lanthanum palladium arsenide LaPd2As2 [I4/mmm, No. 139]; AM05; lattice constant a 4.276 Å; c-axis lattice parameter 10.361 Å